DFT results

Calculations on orthorhombic LiAc4AuO8 (Cmmm) with r2SCAN yield a convex hull distance ΔE_hull of 0.0 meV atom⁻¹, an E_coh of 5.91 eV atom⁻¹, a volumetric mass density of 9.06 g/cc and a formation energy with SOC of -2.930 eV atom⁻¹.

With r2SCAN+DMFT at 600 K with a fixed double counting, paramagnetic, we obtain for tetragonal Zr4CoPd4Pb4 (P-42m) (double counting: fixed, bands: r2scan, kelvin: 600) a DMFT bandgap Eg in the PM phase of 0.0 eV, a correlation-induced mass enhancement calculated with DMFT of 1.26, a Sommerfeld coefficient γ per formula unit from DMFT of 29.1 mJ/(mol K²), a largest long-lived local moment of the paramagnet along a single axis from dynamical mean-field theory of 0.44 Bohr magnetons and a largest DMFT instantaneous on-site magnetic moment (z component) of 1.45 Bohr magnetons.